First-principles data

* Ba₂Sr₃Zn₇ (space group P6̄2m, No. 189): r2SCAN crystal density 4.52 g/cm^3
* LuZrN₂ (space group P4/nmm, No. 129): r2SCAN crystal density 9.70 g/cm^3, formation energy ΔE_cp relative to the most competing phases 20 meV per atom, E_coh 6.90 eV atom⁻¹, DOS at E_F 0.20 per eV per atom
* InGaSe (space group P3m1, No. 156): r2SCAN+rVV10 crystal density 5.69 g/cm^3, formation energy ΔE_cp relative to the most competing phases 140 meV per atom, E_coh 3.10 eV atom⁻¹, DOS at E_F 0.33 per eV per atom
* (Ta₂O₅)₀.₃₈₅(TiO₂)₀.₄₆₂(Nb₂O₅)₀.₁₅₄ glass: r2SCAN+rVV10 (remark: a learned potential made the glass) volumetric mass density 5.82 g/cm^3